orthorhombic cesium sulfate
functional: revPBE
highest phonon at Γ with LO-TO splitting: 1081 cm⁻¹